First-principles data

Calculations on Ga$_4$In$_2$NP$_4$As [P1] (biaxial ε$_∥$ = +1%, (100) plane) with PET-OMAD-S+D3(BJ) (machine-learned potential) yield a lowest optical phonon at the zone centre (negative if imaginary) of 61.47 cm⁻¹.

Calculations on ZrTiAu [I4mm] with EAM (force field) (remark: doubtful: it relaxed to a cell whose proportions differ from the given one's by over 8%) yield a lowest optical phonon at the zone centre (negative if imaginary) of 84.62 cm⁻¹.